Simulation summary

1. SrAgCu2Sb2 (P-3m1), (10-10) surface, film 3.8 angstroms in thickness: r²SCAN+SOC (remark: doubtful) E_vac − EF 4.21 eV
2. La4HfAs5 (I4), (100) surface, film 14.1 angstroms in thickness: HISS E_vac − EF 3.24 eV
3. Re2Be (I4/mcm), (112) surface: DFT-r2SCAN E_vac − EF 4.57 eV
4. CoScCrO4 (P4122), (110) surface: DFT-r2SCAN E_vac − EF 4.10 eV